* Br4Cl2Na2Nb in C2/m: r2SCAN meta-GGA volume of the unit cell (18 atoms) 518.4 Å³
* Cl2LiO4Sb3 in Amm2: r2SCAN+rVV10 unit-cell volume 323.8 Å³, number of atoms in the cell 20
* IrO6RhSr in P-31m: MACE-MPA-0 (machine-learned potential) conventional cell volume 261.3 Å³, number of formula units Z 2
* Ta3Al5 in P4/mmm: PET-OMAD-S (machine-learned potential) cell volume V (Z = 1) 128.1 Å³
* AuCu2La5 in I4/mcm: r2SCAN meta-GGA cell volume 905.3 Å³, number of formula units Z 4
* Ag2C4N4Sr in I4/mmm: r2SCAN meta-GGA cell volume 401.3 Å³, number of formula units Z 2
* V9Ga2Sn in Pmmm: r2SCAN meta-GGA cell volume 344.4 Å³, number of formula units Z 2
* Ba3Nb2O15Sr2Ta2 in P3m1: SevenNet-l3i5+D3(BJ) (machine-learned potential) volume of the conventional unit cell 340.5 Å³, number of atoms in the cell 24
* Al5InN8Y2 in R-3m: DFT (PBEsol) volume of the conventional unit cell (hexagonal axes) 495.1 Å³, number of formula units Z 3
* TaNbO4 in C2/c: HSE06 hybrid DFT cell volume V 1103 Å³, number of formula units Z 16, volume per atom 11.49 Å³
* AlGaN2 in P4/mmm: DFT (PBEsol) unit-cell volume 35.50 Å³, number of formula units Z 1
* O4SiTi in Cmmm: DFT (PBE) cell volume (Z = 2) 112.3 Å³, volume per atom 9.362 Å³